Simulation summary

At the r2SCAN+U level, the Co3(BO3)2 kotoite (001) surface (top layer Co, then 2 O) shows an outward relaxation of surface Co atoms relative to the slab center of -0.29 Å.